First-principles data

At the HSE level, CsAgAuSb (space group P3_212) shows a formation energy per atom of -0.32 eV per atom.
According to RPBE, Pt/Pd/Rh(111) (ε = −1.2%, T = 150 °C) has a d-band center of -2.24 eV and a lowest second-layer exchange energy of 0.00 eV.
At the r²SCAN level, Ru3Ir5 (space group Amm2) (-1.2% biaxial strain in the (001) plane) shows an average volume per atom of 13.8 Å³/atom.
Experimentally, SrTaO2N (I4/mcm) has an optical gap of 2.1 eV (perovskite, powder, from absorption onset wavelength, diffuse reflectance). According to HSE, perovskite strontium tantalum oxynitride has a theoretical band-gap energy of 2.03 eV.
At the r²SCAN+U level, Ac2MnPtO6 (space group P2_1/c) shows a formation energy per atom of -2.63 eV per atom.
In the lab, Re (P63/mmc) shows a resistivity of 17.5 μΩ cm (single crystal, in the basal plane, 275 K), a resistivity of 17.63 μΩ cm (hcp, single crystal, along c, 300 K) and an electron–phonon coupling constant of 0.46 (by McMillan's formula). According to GGA-PBEsol, hcp rhenium has a lowest zone-centre optic mode frequency (negative when imaginary) of 91.80 cm-1, a basal-plane resistivity due to electron-phonon scattering at 300 K of 14.23 micro-ohm cm, a phonon resistivity ρph parallel to c at T = 300 K of 10.04 micro-ohm cm, a λe-ph of 0.675 and an electronic mean free path ℓ at 300 K of 5.516 nm.
According to DD-r²SCANH with spin-orbit coupling, Cs2CaSnO4 (space group P2/c) has a theoretical band-gap energy of 5.11 eV.
According to GGA-PBEsol, Na5AgTe3 (space group P3m1) has a ρ_calc of 3.76 g/cm³.
According to r²SCAN+D4, BiCdO3 (space group R3) has a net magnetization of 0.00 μ_B/atom.
At the GGA-PBEsol level, ThNi2Si2 (space group I4/mmm) shows a line resistivity at 8 nm linewidth and 300 K (square cross-section) of 21.2 micro-ohm cm.
At the r²SCAN level, Sm4MgCu (space group F-43m) (remark: 4f moments left out) shows a net magnetization of 0.00 μ_B/atom.
Measurements on LiF (Fm-3m) find a shear modulus of 48 GPa (cubic, polycrystal, 293 K), a Young's modulus of 110 GPa, a C11 of 112 GPa (cubic, single crystal, 298 K), a C12 of 42 GPa (cubic, single crystal, 298 K), a C44 of 64.9 GPa (NaCl structure, single crystal, adiabatic, extrapolated to 0 K) and a Poisson's ratio of 0.225. At the PET-OMAD-S (machine-learned potential) level, LiF (lithium fluoride) shows a Hill shear modulus of 56.24 GPa, an E_VRH of 138.4 GPa, an elastic stiffness constant C11 of 143.3 GPa, an elastic stiffness constant C12 of 56.76 GPa, an elastic stiffness constant C44 of 67.01 GPa and a Poisson's ratio νH in the Hill approximation of 0.231.
At the GGA-PBE level, the (010) face of Sn2Ge4Se3Te3 (space group Cm) (18.8 Å film) shows a surface ionisation energy of 4.39 eV.
According to GGA-PBEsol, MgCuP (space group P63/mmc) has an elastic stiffness constant C33 of 100.1 GPa, an elastic stiffness constant C44 of 16.66 GPa, a Poisson's ratio νH in the Hill approximation of 0.346, a polycrystalline longitudinal elastic wave velocity vl of 5.541 km/s, a S-wave velocity of the polycrystalline material of 2.686 km/s and a Debye temperature ΘD from the average sound velocity of 361.9 K.
At the r²SCAN level, C2HN3 (space group Cmc21) shows an average volume per atom of 5.8 Å³/atom.
According to diffusion Monte Carlo on cohesion (with LDA's fixed nodes, against r²SCAN), MgZrN2 (space group R-3m) has a change in cohesive energy on going from DFT to diffusion QMC of 0.05 eV per atom.
At the PET-OMAD-S (machine-learned potential) level, In4Sb3P (space group P-43m) shows an incompressibility of 47 GPa.
At the r²SCAN+D4 level, WO2(SO4) (space group Pc) shows a formation energy per atom of -1.74 eV per atom.
According to r²SCAN+U+rVV10, MnSbF8 (space group Pbam) has a ρ_calc of 4.27 g/cm³ and an energy relative to competing phases of 33 meV atom⁻¹.
According to r²SCAN, K2MoGe2 (space group R-3) has a net magnetization of 0.00 μ_B/atom.
According to r²SCAN+U, Fe2OF4 (space group P2/m) has a formation energy per atom of -2.38 eV per atom.
According to r²SCAN+U, Bi2NiMnO6 (space group R3) has a ρ_calc of 8.80 g/cm³ and an energy relative to competing phases of 17 meV atom⁻¹.
According to r²SCAN+U, Co3O4 (cobalt(II,III) oxide) (space group I-4) has a net magnetization of 0.43 μ_B/atom.
At the r²SCAN level, MgNi (space group P4/mmm) shows a ρ_calc of 5.04 g/cm³, an energy relative to competing phases of 59 meV atom⁻¹, a cohesive energy Ec of 3.27 eV per atom and a DOS at EF of 0.36 per eV per atom.